Computed values

PET-OMat-S (machine-learned potential) predicts that HfFe₅Sn₂Ge₂ [Cm, monoclinic] has a cell volume V (20 atoms) of 322.2 Å³.

r²SCAN gives Mg4PbP2Bi2 [P4/mmm] a conventional cell volume of 248.5 Å³ and a number of atoms in the cell of 9.